Computed values

Task: estimate the rev-vdW-DF2 result for ScCuP$_{2}$Se$_{6}$ in P$\bar{3}$1c.
Answer: unit cell volume (20 atoms) 462.4 Å³

Q: What does DFT-HSE06 give for the sodium silver cadmium selenide NaAgCdSe$_{2}$ in P3m1?
A: The unit cell volume (5 atoms) is 123.0 Å³ and the volume per atom is 24.59 Å³.